MgNi2Ge in Fm-3m by r²SCAN, quasi-harmonic to first order, at constant pressure, with the electrons' part, if any → r2SCAN-calculated heat capacity Cp at room temperature 98.8 J/(mol K)
ε1-Cu3Ge in Pmmn by r²SCAN, quasi-harmonic to first order, at constant pressure, with the electrons' part, if any → r2SCAN-calculated heat capacity Cp at room temperature 100.4 J/(mol K)